Compound & Symmetry & Theory & Magnetic moment [μB per atom] \\
\hline
Mo2O3 & Ia-3 & r²SCAN+U & 0.00 \\
cubic Re2FeNi12Ir8B6 & Fm-3m & r2SCAN & 0.33 \\